Simulation summary

Crystal, Symmetry, Case, Method, Result, measured
h-boron nitride, No. 194, -, r2SCAN+rVV10 and r2SCAN, "strongest infrared line wavenumber 1370 1/cm; maximum IR mode intensity 2362 km/mol; summed IR intensity ΣI_IR 2469 km/mol; ω_LO,max 1623 1/cm", "BN (zinc blende, F-43m): zone-centre LO phonon 162 meV (approximate, Raman spectroscopy)"
ZnxMn1−xV2O4 (x = 0.25), No. 88, randomly substituted solid solution, r2SCAN+U, average magnitude of the local Mn spin moment (atomic spheres) 4.02 μ_B; average magnitude of the local V spin moment (atomic spheres) 1.51 μ_B, -
trigonal CaMg2Bi2(0001)/orthorhombic perovskite BaTiO3(100) interface, -, -, r2SCAN+rVV10, interfacial work of separation 1.39 J m⁻²; shortest interatomic distance across the interface 2.04 Å, -
CdHgSSe, No. 119, -, LDA, atomic volume 26.4 Å³ per atom, -